Calculated properties

| Crystal | Symmetry | Case | Method | Remark | Result |
|---|---|---|---|---|---|
| Al2 B1 Sb3 | I-4m2, tetragonal | - | PET-OMAD-S (machine-learned potential) | - | volume per atom 25 Å3/atom |
| Ir2 Si3 | R-3c, rhombohedral | (11-23) slab | r2SCAN | - | E<sub>vac</sub> − E<sub>F</sub> 4.8 eV |
| BaCdInBi2 | R-3m | (0001) surface | r2SCAN | - | E<sub>surf</sub> 0.4 J/m2 |
| Ba1 Cu1 F1 Te1 | P4/nmm, tetragonal | - | vdW-DF3-opt2 | - | ΔE<sub>f</sub> -2.0 eV atom⁻¹ |
| TiVAl | C2/m | - | r2SCAN | - | electric field gradient V<sub>zz</sub> at Ti -2.53 ×10²¹ V/m²; Ti quadrupolar asymmetry parameter η<sub>Q</sub> 0.05; absolute value of eQV_zz/h at the titanium nucleus 15.1 MHz; highest ν<sub>NQR</sub>(Ti) 3.24 MHz; electric field gradient V<sub>zz</sub> at V -2.34 ×10²¹ V/m²; V quadrupolar asymmetry parameter η<sub>Q</sub> 0.73 |
| Ir1 Mn1 V2 | F-43m, cubic | - | r2SCAN | - | elastic constant C<sub>11</sub> 319 GPa; elastic constant C<sub>12</sub> 133 GPa; elastic constant C<sub>44</sub> 120 GPa |
| monoclinic scandium(III) oxide | - | O self-interstitial (O<sub>i</sub>) | r2SCAN with HSE06 band edges | - | unpaired electron count at charge +2 0.00; unpaired electron count at charge +1 1; unpaired electron count at charge 0 0.00; unpaired electron count at charge -2 0.00 |
| Al1 La2 O1 Sr1 | P4/mmm, tetragonal | - | r2SCAN+rVV10 | - | electric field gradient V<sub>zz</sub> at O 0.53 ×10²¹ V/m²; O quadrupolar asymmetry parameter η<sub>Q</sub> 0.00; absolute value of eQV_zz/h at the oxygen nucleus 0.329 MHz; highest ν<sub>NQR</sub>(O) 0.099 MHz |
| AgCuGa2Te2Se2 | C2 | electrons | HSE06 + SOC | - | highest power factor normalised by the relaxation time at 300 K with a Seebeck coefficient of magnitude no less than 100 microvolts per K 1.3 ×10¹⁰ W/(m K² s); highest power factor normalised by the relaxation time at 600 K with a Seebeck coefficient of magnitude no less than 100 microvolts per K 3.5 ×10¹⁰ W/(m K² s); highest power factor normalised by the relaxation time at 900 K with a Seebeck coefficient of magnitude no less than 100 microvolts per K 12 ×10¹⁰ W/(m K² s) |
| La2Cu4ZnSi3 | P-4m2 | - | r2SCAN | - | 5d-projected electron count per La site in the occupied bands 2.5; occupied La 5d band center relative to the Fermi level -2.58 eV; 4f-projected electron count per La site in the occupied bands 0.2; occupied La 4f band center relative to the Fermi level -1.97 eV; 3d-projected electron count per Cu site in the occupied bands 9.7; occupied Cu 3d band center relative to the Fermi level -3.49 eV |
| Ac4 Si3 | I-43d, cubic | (100) slab | r2SCAN | - | E<sub>surf</sub> 0.9 J/m2 |
| Ga2 Se1 Y2 | R-3m, rhombohedral | - | PBEsol | - | lowest ω<sub>opt</sub>(Γ) (< 0 if imaginary) 118.3 cm^-1; phonon resistivity ρ<sub>ph</sub> perpendicular to c at T = 300 K 45.81 μΩ·cm; phonon-limited electrical resistivity ρ<sub>c</sub> at 300 K 33.33 μΩ·cm; electron-phonon interaction constant lambda 0.324; electron MFP at 300 K 9.310 nm |
| O6 Rh2 W1 | P-31m, trigonal | - | r2SCANh | - | theoretical smallest direct gap 1.05 eV; calculated density 8.68 g/cc; formation energy with respect to competing phases 62 meV atom⁻¹ |
| film of SrMoO<sub>4</sub>(001) on SrBi<sub>2</sub>Ta<sub>2</sub>O<sub>9</sub>(100) | - | - | r2SCAN+rVV10 | - | shortest interatomic distance across the interface 2.35 angstrom; interface dipole potential -1.04 eV |
| Bi2 Sb1 Y4 | I-42d, tetragonal | - | r2SCAN+rVV10 | - | volume per atom 29 Å3/atom |
| Ac1 K1 O3 Pd1 | C2/m, monoclinic | - | HSE06 | - | theoretical bandgap energy 2.0 eV |
| K3ZnF5 | I4/mcm | - | r2SCAN + SOC | - | SOC-induced valence-band spin splitting 0.00 meV; spin-splitting coefficient α<sub>VB</sub> 0.00 eV Å; conduction band spin-splitting energy 0.00 meV; spin-splitting parameter α of the conduction band 0.00 eV Å |
| Ba1 Mn1 O8 P2 | C2/m, monoclinic | calculated at 300 K | r2SCAN+U | - | intragranular κ<sub>lat</sub> along the a axis (grain size 100 nm) 2.5 W/mK; phonon thermal conductivity in the b direction inside one 100 nm grain 4.2 W/mK; κ<sub>L</sub> ∥ c (within one 100 nm grain) 1.5 W/mK |
| Tl<sub>2</sub>O (thallous oxide) | R-3m, rhombohedral | - | HSE06+D3 | - | theoretical smallest direct gap 1.06 eV |
| In5 Rh6 Ta1 | Cmmm, orthorhombic | - | r2SCAN | - | ħω_p 3.85 eV; rms electron group velocity at E<sub>F</sub> 5.27 ×10⁵ m/s; ρλ 18.2 ×10⁻¹⁶ Ω m²; ω<sub>p</sub>,min 2.42 eV; Drude plasma energy (maximum over directions) 5.33 eV; figure of merit ρλ along the optimal transport axis 9.86 ×10⁻¹⁶ Ω m² |
| Ca2 Er3 Te6 | C2/m, monoclinic | (10-1) slab | r2SCAN+rVV10 | - | E<sub>vac</sub> − E<sub>F</sub> 3.3 eV |
| Bi2 Si1 Ti4 | I4/mcm, tetragonal | - | r2SCAN | - | calculated density 7.75 g/cc |
| In4 P4 S1 Zn1 | R3m, rhombohedral | electrons as charge carriers | HSE06 + SOC | - | Seebeck coefficient α for a doping density of 1e+18/cm³ at 600 K -312 μV K⁻¹; Seebeck coefficient α for a doping density of 1e+19/cm³ at 600 K -138 μV K⁻¹; Seebeck coefficient α for a doping density of 1e+20/cm³ at 600 K -43 μV K⁻¹ |
| N2 Sb2 Se1 Te1 | P-1, triclinic | - | BEEF-vdW | doubtful: it relaxed to a cell whose proportions differ from the given one's by over 8% | ΔE<sub>f</sub> -0.1 eV atom⁻¹ |
| Cl6 Nb1 O4 Pr3 | P6<sub>3</sub>/m, hexagonal | (11-20) slab, Cl (out of OCl) termination above Cl, Cl, Cl (out of PrCl), Pr (out of PrCl), Pr, O (out of OCl) and OCl | r2SCAN | - | E<sub>surf</sub> 0.3 J/m2 |
| amorphous Al61Hf39 oxide | - | - | r2SCAN+rVV10 | a learned potential made the glass | Cahill-Pohl minimum thermal conductivity at 300 K 1.1 W/mK; high-T Cahill-Watson-Pohl minimum thermal conductivity 1.3 W/mK; longitudinal wave velocity 5.92 km s⁻¹; transverse elastic wave velocity 3.15 km s⁻¹ |
| Al3 Fe1 Sn2 Y3 | P-62m, hexagonal | - | r2SCAN + SOC | - | orbital moment per Fe atom (M ∥ c) 0.069 Bohr magnetons; orbital moment μ<sub>L</sub> of Fe for spins parallel to the a axis 0.041 Bohr magnetons |
| Mg2Ni3Sn2 | R3m | - | r2SCAN | - | Bader partial charge averaged over Mg sites 1.59 e; Bader partial charge averaged over Ni sites -0.86 e; Bader partial charge averaged over Sn sites -0.30 e |
| CdZn3STe3 | Amm2 | - | MACE-MPA-0 (machine-learned potential) | - | ΔE<sub>f</sub> -0.5 eV atom⁻¹ |
| Co5 Cr3 | Cmmm, orthorhombic | - | r2SCAN | - | magnetization 0.58 T; spin polarization ratio at the Fermi level -81 % |
| Al1 Cu1 S4 Zn2 | I-42m, tetragonal | electrons as charge carriers | r2SCAN + SOC | - | highest power factor normalised by the relaxation time at 600 K with a Seebeck coefficient of magnitude no less than 100 microvolts per K 5.2 ×10¹⁰ W/(m K² s); highest power factor normalised by the relaxation time at 900 K with a Seebeck coefficient of magnitude no less than 100 microvolts per K 12 ×10¹⁰ W/(m K² s) |
| ordered Hf<sub>0.5</sub>Ti<sub>0.5</sub>Rh | Fm-3m, cubic | - | r2SCAN | - | DOS at E<sub>F</sub> with SOC 1.13 per eV per atom; E<sub>coh</sub> (SOC) 6.10 eV atom⁻¹ |